First-principles data

tetragonal CuMn2InSe4 in No. 121 by r²SCAN+rVV10 → √⟨u²⟩ per Cartesian component for Cu at 0 K 0.056 Å, √⟨u²⟩ per Cartesian component for Mn at 0 K 0.052 Å, √⟨u²⟩ per Cartesian component for In at 0 K 0.043 Å, √⟨u²⟩ per Cartesian component for Se at 0 K 0.045 Å